1. trigonal Sr₂LaP₂ (strontium lanthanum phosphide) (P3̄m1, trigonal): r2SCAN+rVV10 unit-cell volume 179.5 Å³, number of atoms in the cell 5
2. trigonal In₂Al₂NP₃ (P3m1, trigonal): AM05 unit-cell volume 162.9 Å³, number of formula units Z 1
3. tetragonal intermetallic MnRhPtZn (P4mm, tetragonal): r²SCAN conventional cell volume 56.12 Å³, number of atoms in the cell 4, volume per atom 14.03 Å³
4. hexagonal CaEu₂Ga₃Si₃ (calcium europium gallium silicide) (P6₃/mmc, hexagonal): PBE+U unit-cell volume 410.8 Å³, number of atoms in the cell 18
5. orthorhombic Tl₂O₂ClBr (Pmm2, orthorhombic): rev-vdW-DF2 volume of the unit cell 134.8 Å³, number of atoms in the cell 6, volume per atom 22.47 Å³
6. monoclinic intermetallic CoPt₅ (C2/m, monoclinic): PBEsol volume of the conventional unit cell 172.6 Å³, number of atoms in the cell 12, volume per atom 14.39 Å³
7. Sn2C3Si3 (Amm2): SCAN+rVV10 volume of the conventional unit cell (Z = 2) 240.9 Å³
8. orthorhombic Sn₃SbAs₂ (Immm, orthorhombic): LDA unit cell volume (12 atoms) 292.4 Å³
9. rhombohedral Mg₃HgO₄ (magnesium mercury oxide) (R3̄m, rhombohedral): LDA cell volume (hexagonal axes, 24 atoms) 245.6 Å³
10. hexagonal Ti₄ZnInP₂ (titanium zinc indium phosphide) (P6̄m2, hexagonal): SOGGA unit-cell volume 134.0 Å³, number of atoms in the cell 8
11. triclinic Mg₄ZrTi₃O₁₂ (magnesium zirconium titanium oxide) (P1̄, triclinic): HSE06 unit-cell volume 203.3 Å³, number of formula units Z 1
12. tetragonal InAlP₂ (indium aluminum phosphide) (I4̄2d, tetragonal): revPBE+D3 unit cell volume 357.8 Å³, number of atoms in the cell 16